Calculated properties

FrRu2P2 (No. 139) by r2SCAN → unit cell volume 236.1 Å³, number of formula units Z 2
NbRuAl (No. 38) by SCAN → unit cell volume 368.3 Å³, number of atoms in the cell 24
HfTiN2 (No. 59) by PBE → unit cell volume (8 atoms) 85.53 Å³
HgCl2 (No. 164) by HSE06+D3 → cell volume (3 atoms) 74.79 Å³, volume per atom 24.93 Å³